Simulation summary

BiFeIrO6 in P-31c by r²SCAN → volume of the unit cell 208.1 Å³, number of formula units Z 2
Pb3In2O6 in I4/mmm by TM → cell volume (22 atoms) 353.3 Å³
SmCrO3 in Pnma by SCAN → cell volume V (Z = 4) 224.4 Å³
Sr2Zn4AlGaGe2 in Amm2 by PET-OMAD-S (machine-learned potential) → unit-cell volume 394.4 Å³, number of atoms in the cell 20, volume per atom 19.72 Å³
ZnIn2GeN4 in R3m by r²SCAN → conventional cell volume (hexagonal axes, 24 atoms) 292.6 Å³
In4BPAs4 in Imm2 by r²SCAN → volume of the unit cell (Z = 2) 493.0 Å³
LaRhGe in C2/m by PET-MAD-S 1.6 (machine-learned potential) → cell volume V 265.8 Å³, number of formula units Z 4
MgSnO3 in R32 by LDA → unit cell volume (hexagonal axes) 329.5 Å³, number of atoms in the cell 30
3R-MoTe2 by LDA → cell volume V (hexagonal axes, Z = 3) 224.0 Å³, volume per atom 24.89 Å³
LiSbO3 in R-3c by PET-OMat-S (machine-learned potential) → unit-cell volume (hexagonal axes) 322.8 Å³, number of formula units Z 6
Ac2H2SeS in P-3m1 by r²SCAN → unit cell volume (6 atoms) 127.3 Å³, volume per atom 21.21 Å³
Au4InSn2Sb in I4/mmm by rVV10 → cell volume V (16 atoms) 396.4 Å³
Y2ScO3Br3 in C2/m by r²SCAN → unit cell volume (36 atoms) 736.6 Å³
ErFe3N4 in Amm2 by r²SCAN → cell volume 764.8 Å³, number of formula units Z 8
Hf8Ru3Ni in P4/mmm by PET-OMat-S (machine-learned potential) → unit cell volume (12 atoms) 221.5 Å³, volume per atom 18.45 Å³
Si3Ge3N8 in P-6 by PET-OMat-S (machine-learned potential) → volume of the unit cell (14 atoms) 162.5 Å³
Hf2CO in P-3m1 by GGA-PBEsol → unit cell volume (4 atoms) 47.79 Å³
ScCuS2 in P3m1 by HSE06 → unit cell volume 73.64 Å³, number of atoms in the cell 4
AgSbO3 in R-3c by GGA-PBE (remark: doubtful) → unit cell volume (hexagonal axes) 374.1 Å³, number of formula units Z 6
TiVGe in P-62m by mBEEF → conventional cell volume 137.0 Å³, number of formula units Z 3
Hf2Zr2CN in Cmmm by PET-OMAD-S (machine-learned potential) → cell volume 189.6 Å³, number of atoms in the cell 12
La4Zn2In in R-3m by PET-MAD-S 1.6 (machine-learned potential) → volume of the conventional unit cell (hexagonal axes, Z = 3) 603.9 Å³
monoclinic ZnAs2 by PBE+D3 → unit cell volume 554.6 Å³, number of atoms in the cell 24
Ti2TaC in Cmmm by r²SCAN → unit cell volume 114.9 Å³, number of formula units Z 2